Simulation summary

Q: What does GGA-PBEsol give for BiGa4Sb3 (space group #215)?
A: The net moment is 0.00 μB/formula unit.

Task: estimate the r²SCAN result for BaCuSn3 (space group I4mm).
Answer: total magnetic moment per formula unit 0.00 μB

Q: What does r²SCAN+U+rVV10 give for C3H8CoN2O6 (space group #19)?
A: The net moment per formula unit is 0.00 μB.

Task: estimate the r²SCAN result for Nd2Zr3N3 (space group P2/c) (remark: 4f moments left out).
Answer: net moment 0.00 μB/formula unit

Task: estimate the r²SCAN+rVV10 result for Hf2Sb (space group #139).
Answer: net magnetic moment per formula unit 0.40 μB

Q: What does GGA-PBE give for Ni21Nb2B6 (space group #225)?
A: The total spin moment is 0.00 μB per formula unit.

Task: estimate the r²SCAN result for Th3C2N (space group #164).
Answer: total spin moment 0.00 μB per formula unit

Q: What does optB86b-vdW+SOC give for AlCoIrNb (space group #216)?
A: The net magnetic moment per formula unit is 1.96 μB.

Q: What does r²SCAN give for Sc2S3 (scandium(III) sulfide) (space group #71)?
A: The net moment is 0.00 μB per formula unit.

Q: What does r²SCAN+rVV10 give for Cu2ZnSnSe4 (CZTSe) (space group #25)?
A: The net moment per formula unit is 0.00 μB.

Q: What does r²SCAN give for ZnCs2O2 (space group #14)?
A: The net magnetic moment is 0.00 μB/formula unit.

Q: What does GGA-PBEsol give for Co6Fe3Pr2Si9 (space group #139) (remark: 4f moments left out; the magnetic order is undecided)?
A: The magnetic moment is 1.70 μB per formula unit.

Q: What does r²SCAN give for CaY2TiO6 (space group Cmcm)?
A: The net magnetic moment is 0.00 μB/formula unit.

Task: estimate the r²SCANh result for Ti2CdBaO6 (space group #146).
Answer: magnetic moment 0.00 μB per formula unit

Q: What does r²SCAN give for Tl2AgGa3Al4S12 (space group P21)?
A: The net moment is 0.00 μB per formula unit.

Q: What does r²SCAN give for Ni8Hf (space group #139)?
A: The net moment per formula unit is 3.41 μB.

Task: estimate the GGA-PBE result for Rh2ScSb (space group #225).
Answer: magnetic moment per formula unit 0.00 μB

Q: What does r²SCANh give for TiPbBa2O5 (space group #99)?
A: The net magnetic moment is 0.00 μB per formula unit.

Q: What does HSE03 give for FeCuNi3 (space group Imm2) (remark: another spin order may be lower)?
A: The magnetic moment is 5.41 μB/formula unit.

Q: What does GGA-PBEsol give for MnBa2SO6 (space group #123) (remark: not the ground state)?
A: The magnetic moment per formula unit is 3.48 μB.

Q: What does r²SCAN+rVV10 give for Sc2Si5Sb3 (space group #8)?
A: The net moment per formula unit is 0.00 μB.

Task: estimate the r²SCAN result for SnAuBa (space group #62).
Answer: magnetic moment 0.00 μB/formula unit

Q: What does r²SCAN+U give for PuSrCsBr6 (space group #163)?
A: The total magnetic moment per formula unit is 5.00 μB.

Task: estimate the r²SCAN+rVV10 result for Hg6Cs2S7 (space group #102).
Answer: total magnetic moment 0.00 μB per formula unit

Q: What does r²SCAN give for Sc4HfP5 (space group P63/mmc)?
A: The total magnetic moment per formula unit is 0.00 μB.

Q: What does r²SCAN give for NiCuLa2O5 (space group #15)?
A: The net magnetic moment per formula unit is 0.00 μB.

Q: What does GGA-PBE give for Au3Rb4I7 (space group #12)?
A: The total magnetic moment is 0.00 μB per formula unit.

Task: estimate the r²SCAN result for GeVO2 (space group #166).
Answer: magnetic moment 0.00 μB/formula unit

Q: What does HISS give for CuSrLiCl6 (space group #149) (remark: another spin order may be lower)?
A: The magnetic moment is 2.00 μB per formula unit.

Q: What does GGA-PBEsol give for PdCo2GeSi2 (space group #123) (remark: another spin order may be lower)?
A: The total spin moment is 1.05 μB/formula unit.

Task: estimate the GGA-PBEsol result for MnBi (manganese bismuth) (space group #194).
Answer: total magnetic moment 3.49 μB per formula unit

Task: estimate the r²SCAN result for CrW3B4 (space group #38).
Answer: total spin moment 1.87 μB per formula unit